We ran r²SCAN on terbium disulfide (#129) and found that its volume of the conventional unit cell (6 atoms) is 119.3 Å³. We ran vdW-DF-cx on In4NSbAs2 (Pm) and found that its conventional cell volume is 213.1 Å³ and its number of atoms in the cell is 8. When YBiTe3 (R3m) is calculated with PBE, the volume of the conventional unit cell (hexagonal axes) is 541.0 Å³ and the number of formula units Z is 3. When B2 rhodium aluminide (#221) is calculated with revPBE, the cell volume V is 27.40 Å³, the number of atoms in the cell is 2 and the volume per atom is 13.70 Å³. We ran HSE06 on NbW3 (#123) and found that its volume of the unit cell (Z = 1) is 64.76 Å³. We ran r²SCAN on SnGeSi4 (#8) and found that its volume of the conventional unit cell (24 atoms) is 587.8 Å³ and its volume per atom is 24.49 Å³. When dimolybdenum carbide (#60) is calculated with HISS, the unit cell volume is 144.3 Å³, the number of atoms in the cell is 12 and the volume per atom is 12.03 Å³. When Na2CdSnSe4 (#82) is calculated with r2SCAN+rVV10, the cell volume (16 atoms) is 472.0 Å³ and the volume per atom is 29.50 Å³. We ran r2SCAN+rVV10 on MgCoCuZn2As3 (#160) and found that its volume of the conventional unit cell (hexagonal axes) is 412.6 Å³ and its number of atoms in the cell is 24. When Hg3TiO2F6 (#166) is calculated with HSE06+D3, the unit cell volume (hexagonal axes) is 518.8 Å³, the number of formula units Z is 3 and the volume per atom is 14.41 Å³. When Ba3Mg2PuO9 (P-3m1) is calculated with r²SCAN, the cell volume V is 213.3 Å³, the number of formula units Z is 1 and the volume per atom is 14.22 Å³. We ran r²SCAN on tin sesquioxide (#160) and found that its volume of the unit cell (hexagonal axes) is 208.4 Å³ and its number of formula units Z is 3. When NaAlS2 (#140) is calculated with r2SCAN+rVV10, the cell volume V is 311.4 Å³ and the number of atoms in the cell is 16. When D019 Zr3Al is calculated with AM05, the conventional cell volume (Z = 2) is 163.9 Å³ and the volume per atom is 20.49 Å³. We ran PET-OMat-S (machine-learned potential) on Al4Ga3P5As2 (#160) and found that its unit cell volume (hexagonal axes) is 909.0 Å³ and its number of formula units Z is 3. When HfCoNiSi3 (#160) is calculated with PBEsol, the cell volume (hexagonal axes, 18 atoms) is 257.7 Å³.